{"formula": "4H(a)-tantalum(IV) selenide", "xc": "r2SCAN+rVV10", "average on-site force constant of Ta [N/m]": 242}
{"formula": "Mn11Pd21", "sg": "P4/mmm", "case": "absolute temperature 600 K", "xc": "r2SCAN meta-GGA", "percentage ratio of third-order to harmonic forces under classical thermal sampling": 26, "percentage of the inverse lifetime of heat-carrying phonons due to four-phonon collisions": 12}
{"formula": "Pb3HgZnS5", "sg": "R3m", "xc": "HSE06 hybrid DFT", "density [g cm⁻³]": 5.834, "average nearest-neighbour interatomic distance [Å]": 2.596, "a-axis lattice constant [Å]": 4.073, "unit-cell edge length c [Å]": 62.27, "average Pb-site bond length (4 nearest neighbors) [Å]": 2.883}
{"formula": "CoSb2O6 (cobalt(II) antimonate)", "sg": "P-31m", "xc": "DFT-LDA", "E_f [eV/atom]": -1.46}
{"formula": "RbYMnWO6", "sg": "P21", "xc": "r2SCAN+U", "energy offset ΔE to the next same-spin valence band [eV]": 0.00}
{"formula": "Mg3WN4", "sg": "Pmn21", "case": "tungsten self-interstitial (W(i))", "xc": "r2SCAN with HSE06 band edges", "charge-state transition level (4+/5+) referenced to the VBM [eV]": 0.53, "charge-state transition level (4+/5+) under the CBM [eV]": 4.30, "charge-state transition level (2+/3+) referenced to the VBM [eV]": 2.15, "charge-state transition level (2+/3+) under the CBM [eV]": 2.68}
{"formula": "K6NiSi2O8", "sg": "P-1", "xc": "r2SCAN+U", "nickel electric field gradient (Vzz) [×10²¹ V/m²]": -22.6, "asymmetry parameter of the electric field gradient at Ni": 0.05, "magnitude of the Ni quadrupole coupling constant [MHz]": 88.4, "highest ν_NQR(Ni) [MHz]": 44.2, "silicon electric field gradient (Vzz) [×10²¹ V/m²]": 3.05, "asymmetry parameter of the electric field gradient at Si": 0.30}
{"formula": "KAu(SeO4)2", "sg": "C2/m", "xc": "r2SCAN + spin-orbit coupling", "valence-band spin splitting [meV]": 0.00, "coefficient α of the SOC-induced valence-band spin splitting [eV Å]": 0.00, "SOC-induced conduction-band spin splitting [meV]": 0.00, "spin-splitting coefficient αCB [eV Å]": 0.00}
{"formula": "CuAsP", "sg": "P21/c", "xc": "r2SCAN meta-GGA", "C44 [GPa]": 70.2, "C55 [GPa]": 61.3, "C66 [GPa]": 51.7, "C15 [GPa]": 6.8, "C25 [GPa]": -6.4, "C35 [GPa]": -13.6}
{"formula": "Hf4C3F2", "sg": "P-3m1", "xc": "r2SCAN+D4", "B0 [GPa]": 91}
{"formula": "Fr2PtF6", "sg": "Fm-3m", "xc": "GGA-PBEsol", "mean atomic volume [Å3/atom]": 21.2}
{"formula": "Ag2SnSe2S", "sg": "Cmc21", "xc": "r2SCAN+rVV10", "mean vibrational wavenumber of the Ag sublattice [cm-1]": 70, "mean vibrational wavenumber of the Sn sublattice [cm-1]": 136, "mean vibrational wavenumber of the Se sublattice [cm-1]": 142, "mean vibrational wavenumber of the S sublattice [cm-1]": 234}
{"formula": "KFe4HC13O13", "sg": "Cc", "xc": "r2SCAN+rVV10", "B/G": 2.12, "longitudinal acoustic velocity [km s⁻¹]": 3.33, "transverse wave speed cT [km s⁻¹]": 1.79, "mean acoustic wave velocity [km s⁻¹]": 2.00, "Debye temperature θD [K]": 248, "minimal lattice thermal conductivity (k_min) [W/m-K]": 0.67}
{"formula": "Sc2TeSe3", "sg": "P1", "case": "-4.5% biaxial strain in the (010) plane", "xc": "r2SCAN meta-GGA", "energy relative to the unstrained structure [meV per atom]": 26.46, "average in-plane normal stress (+ tensile, − compressive) [GPa]": -3.897}
{"formula": "Nb3C2", "sg": "R-3c", "xc": "r2SCAN meta-GGA", "CIE 1976 lightness": 79, "CIE 1976 a* coordinate": 1, "b* (CIELAB color)": 6, "CIELAB chroma C*": 6}
{"formula": "Sr2Pt2O7", "sg": "Fd-3m", "xc": "r2SCAN meta-GGA", "rigidity modulus [GPa]": 69.7, "tensile modulus [GPa]": 182, "lateral contraction ratio ν": 0.31, "density [g cm⁻³]": 7.82, "bulk modulus under hydrostatic loading [GPa]": 157, "A^U": 0.20}
{"formula": "CH4N5Cl", "sg": "Cc", "xc": "r2SCAN+rVV10", "conduction-band effective mass at 2° from the a axis [m0]": 1.3, "me* at 2° from the ab-plane normal [m0]": 42}
{"formula": "Sr2CuGa3Al4", "sg": "P-4m2", "xc": "r2SCAN meta-GGA", "number of electrons in occupied 3p states per Al atom": 2.3, "band center ε_3p − EF of occupied Al states [eV]": -3.17}
{"formula": "Be2C", "sg": "Fm-3m", "case": "interstitial Cu, in the growth that favours it most", "xc": "r2SCAN with HSE06 band edges", "formation energy with the Fermi level at midgap [eV]": 6.47}
{"formula": "Ra2USe4", "sg": "Pbam", "xc": "r2SCAN+rVV10", "calculated band gap Eg [eV]": 0.64}
{"formula": "CuAg8", "sg": "Immm", "xc": "r2SCAN meta-GGA", "hyperbolic bandwidth [eV]": 0.00, "average imaginary part of the interband relative permittivity (800–2500 nm)": 1.0}
{"formula": "Ga5As3S3", "sg": "Pmm2", "case": "at 300 K", "xc": "r2SCAN meta-GGA", "phonon frequency below which 50% of the heat is carried for a grain size of 100 nm [cm-1]": 69, "phonon frequency below which 90% of the heat is carried for a grain size of 100 nm [cm-1]": 125}
{"formula": "NdTm3S6", "sg": "P21/m", "xc": "r2SCAN meta-GGA", "rms displacement of S along the a axis at 298 K [Å]": 0.084, "S rms displacement from equilibrium along b, ⟨u_b²⟩^(1/2), at 298 K [Å]": 0.085, "r.m.s. amplitude of thermal vibration of S along the c-axis at T = 298 K [Å]": 0.083}
{"formula": "PtGeO4", "sg": "C2/m", "case": "at 600 K", "xc": "r2SCAN+rVV10", "a-axis lattice thermal conductivity [W/m-K]": 9.6, "lattice thermal conductivity along [010] [W/m-K]": 41, "κph ∥ c [W/m-K]": 31}